| compound | symmetry | method | result |
|---|---|---|---|
| InTa3 | Pm-3n | PET-OMAD-S (machine-learned potential) | bulk elastic modulus 174 GPa |
| Ba2BiCa2NSb | I4mm | r2SCAN+rVV10 | average QTAIM charge of Ba 1.27 e; average QTAIM charge of Ca 1.39 e; average QTAIM charge of Bi -1.69 e; average QTAIM charge of Sb -1.81 e; average QTAIM charge of N -1.82 e |